Computed values

Q: What does r2SCAN meta-GGA give for Ti5Si3C (space group P63/mcm)?
A: The volume of the conventional unit cell is 247.9 Å³ and the number of atoms in the cell is 18.

Q: What does r²SCAN+rVV10 give for PbPtI6 (space group C2/m)?
A: The volume of the conventional unit cell is 680.6 Å³, the number of formula units Z is 2 and the volume per atom is 42.54 Å³.